DFT results

Compound, Space group, Theory, Result
Th₄PSe₂S, P2/m, r²SCAN+rVV10, unit cell volume (8 atoms) 200.6 Å³
BeZnAsI, Cc, r²SCAN+rVV10, unit cell volume 377.9 Å³; number of formula units Z 4
alpha-silicon nitride, -, GFN1-xTB (tight binding), unit cell volume (28 atoms) 320.0 Å³
In₂ZnSiO₆, I4/m, r²SCAN+D3(BJ), unit cell volume (Z = 2) 203.9 Å³
Ga₃Rh₃Ge₄, R-3m, r2SCAN, unit cell volume (hexagonal axes) 982.8 Å³; number of atoms in the cell 60; volume per atom 16.38 Å³
cesium tetrachloromercurate, Pnma, PBE+D3, unit cell volume 1011 Å³; number of atoms in the cell 28
Ga₄PtIr₂K, P4/mmm, r2SCAN, unit cell volume 148.4 Å³; number of atoms in the cell 8; volume per atom 18.55 Å³
perovskite-type InSc₃B, -, LAK, unit cell volume (Z = 1) 106.0 Å³
IrPdLa₂O₆, P2₁/c, r2SCAN, unit cell volume 270.4 Å³; number of atoms in the cell 20
GeSc₂SeTe₃, R3m, r²SCAN+rVV10, unit cell volume (hexagonal axes) 599.7 Å³; number of atoms in the cell 21
Ru4Cu3Al3, C2/m, PET-OMat-S (machine-learned potential), unit cell volume (Z = 2) 264.3 Å³
AlK₃O₃, C2/m, r2SCAN, unit cell volume 480.5 Å³; number of formula units Z 4; volume per atom 17.16 Å³